CsScO2 in P4/nmm / r²SCAN / conventional cell volume: 154.8 Å³ / number of atoms in the cell: 8
CuGe$_{2}$Sb$_{2}$ in P$\bar{3}$m1, No. 164 / r2SCAN+rVV10 / conventional cell volume: 119.5 Å³ / number of formula units Z: 1
CsSbSe2 in P21/c / r²SCAN / conventional cell volume: 590.2 Å³ / number of formula units Z: 4
CuAl$_{4}$Si in R$\bar{3}$m, No. 166 / OFR2 / conventional cell volume (hexagonal axes, Z = 3): 299.9 Å³
manganese germanium nitride in I$\bar{4}$2d, No. 122 / r²SCAN / conventional cell volume: 187.5 Å³ / number of formula units Z: 4
Lu4S4TeSe in C2/m / PET-MAD-S 1.6 (machine-learned potential) / conventional cell volume (20 atoms): 535.4 Å³
LiBaAs in P$\bar{6}$m2, No. 187 / PBEsol / conventional cell volume: 78.52 Å³ / number of formula units Z: 1
TiZrCrRu in P4mm, No. 99 / OFR2 / conventional cell volume (Z = 1): 62.54 Å³
Sr$_{2}$Hf$_{2}$Pb$_{2}$Bi in Cc, No. 9 / PET-OMAD-S (machine-learned potential) / conventional cell volume: 816.8 Å³ / number of atoms in the cell: 28
C$_{23}$H$_{12}$F$_{3}$NO$_{6}$S$_{4}$ in P$\bar{1}$, No. 2 / rVV10 / conventional cell volume (98 atoms): 1091 Å³ / volume per atom: 11.13 Å³
Co$_{2}$Ga$_{3}$ in I4/mmm, No. 139 / LDA / conventional cell volume (Z = 12): 789.6 Å³
C$_{16}$H$_{30}$Cl$_{4}$N$_{4}$O$_{2}$U in P$\bar{1}$, No. 2 / r2SCAN+rVV10 / conventional cell volume (57 atoms): 574.6 Å³
Ca6SO2Br6 in P-31m / rVV10 / conventional cell volume: 375.5 Å³ / number of atoms in the cell: 15
Co$_{3}$Ni$_{2}$Si$_{10}$ in C2/m, No. 12 / GFN1-xTB (tight binding) / conventional cell volume (30 atoms): 421.6 Å³
CsTlF$_{2}$ in Amm2, No. 38 / optB88-vdW (remark: doubtful: it relaxed to a cell whose proportions differ from the given one's by over 8%) / conventional cell volume (Z = 2): 200.1 Å³
La$_{2}$In$_{2}$O$_{2}$Se$_{3}$S in Pmc2$_{1}$, No. 26 / SevenNet-0 (machine-learned potential) / conventional cell volume (Z = 2): 435.7 Å³